{"formula": "cesium magnesium bromide (CsMgBr3)", "sg": "P6_3/mmc, #194", "xc": "MACE-MPA-0 (machine-learned potential)", "unit cell volume (10 atoms) [Å³]": 348.1}
{"formula": "defect chalcopyrite MnGa2Se4", "xc": "MACE-MPA-0 (machine-learned potential)", "unit cell volume (14 atoms) [Å³]": 360.6}
{"formula": "Cr2Pt intermetallic", "sg": "Fd-3m, #227", "xc": "DFT-r2SCAN", "unit cell volume [Å³]": 299.7, "number of atoms in the cell": 24, "volume per atom [Å³]": 12.49}
{"formula": "barium iron lead oxide (Ba2FePbO6)", "sg": "Fm-3m, #225", "xc": "PBEsol+U", "remark": "not the ground state", "unit cell volume (40 atoms) [Å³]": 552.1, "volume per atom [Å³]": 13.80}